First-principles data

| compound | symmetry | case | method | remark | result |
|---|---|---|---|---|---|
| CaZrO3/KTa0.75Nb0.25O3 on CaZrO3(001) | - | - | a dielectric-dependent hybrid + spin-orbit coupling | - | VBO (CaZrO₃ − KTa₀.₇₅Nb₀.₂₅O₃) -0.413 eV; computed bandgap of CaZrO₃ 6.155 eV; computed bandgap of KTa₀.₇₅Nb₀.₂₅O₃ 3.409 eV |
| Hf₃S₃SeTe₂ | #157 | shear strain of +1.12% between the [11-20] and [0001] directions | r2SCAN+D3(BJ) | - | E_strained − E_unstrained 0.093 meV per atom; shearing stress 0.101 GPa |
| Nb4InSnC2 | P-6m2 | 119Sn Mössbauer spectrum | r²SCAN | - | δ(Sn) relative to CaSnO₃ or SnO₂ 1.94 mm/s; quadrupole splitting ΔE_Q of Sn 2.11 mm/s; EFG V_zz (Sn) -25.4 ×10²¹ V/m²; EFG asymmetry parameter η at the Sn site 0.00 |
| Zn₂SnF₆ | #162 | free holes | r2SCAN + spin-orbit coupling | - | Seebeck coefficient S at T = 300 K and doping concentration 1e+18 cm⁻³ 570 uV/K; Seebeck coefficient S at T = 300 K and doping concentration 1e+19 cm⁻³ 373 uV/K; Seebeck coefficient S at T = 300 K and doping concentration 1e+20 cm⁻³ 186 uV/K; Seebeck coefficient S at T = 300 K and doping concentration 1e+21 cm⁻³ 61 uV/K |
| Co₂Pt₅Ge₃Si₅ | #160 | - | PET-OMat-S (machine-learned potential) | - | ΔE_f -0.14 eV per atom |
| ordered AgGa₀.₅Al₀.₅O₂ | #82 | conduction-band electrons | r2SCAN + spin-orbit coupling | The undoped crystal's own electrons and holes change the coefficient by 10 μV/K or more up to 10¹⁸ per cm³ at 900 K, and the second set's often at heavier doping and lower temperature too. Those values hang on the gap, and on giving electrons and holes the same relaxation time. r2SCAN usually makes a gap too narrow. HSE06 gives these bands a gap of 1.95 eV | largest ratio of power factor to scattering time at 300 K 2.2 ×10¹⁰ W/(m K² s); largest ratio of power factor to scattering time at 600 K 6.2 ×10¹⁰ W/(m K² s); largest ratio of power factor to scattering time at 900 K 11 ×10¹⁰ W/(m K² s) |
| SrMg5Ge2 | Immm | (121) surface | DFT-LDA | - | surface energy per unit area 0.76 J/m² |
| Sr2ZnInO5 | Cmc21 | - | r²SCAN | - | spin splitting between the valence band edges 0.17 eV; width of the fully spin-polarized energy window above the CBM 2.37 eV |
| PdV₂O₆ | #15 | - | r²SCAN | - | band gap pressure coefficient -61.3 meV/GPa; computed derivative of the band gap with respect to ln V 3.09 eV; computed a_V (lowest direct gap) 3.09 eV; bulk modulus (K) 50.5 GPa |
| Ba₂NdBiO₆ | #12 | - | r²SCAN | - | electron polaron coupling constant α 1.99; electron polaron binding energy 104 meV; polaronic electron mass 0.62 m₀; Fröhlich α (holes) 4.65; polaron binding energy for holes 252 meV; averaged LO-phonon energy E_LO 51 meV |
| RbOH | #36 | - | r²SCAN | - | electron effective mass 0.42 m₀ |
| ordered Ba₂AuAs₀.₅P₀.₅ | #10 | absolute temperature 300 K | r2SCAN+rVV10 | - | median free path of the heat carriers 11 nm; median group speed of heat-conducting phonon modes 1.3 km/s; median relaxation time of heat-carrying phonons 7.7 ps |
| Sc₆NiCu | #139 | - | r²SCAN | - | largest sphere-integrated spin magnetic moment 0.63 μB |
| TbBi | Fm-3m | - | r2SCAN+rVV10 | - | ⟨q_Bader⟩(Tb) 1.59 e; ⟨q_Bader⟩(Bi) -1.59 e |
| Ag₂ZnPbS₄ | #82 | (001) biaxial strain, ε = -1% | PET-OMat-S (machine-learned potential) | - | V/N 24.2 Å^3/atom |
| Zr₄Ir₁₂B₁₅ | #2 | - | r²SCAN | - | DOS at E_F with SOC 0.18 per eV per atom; SOC-corrected cohesive energy 6.76 eV per atom |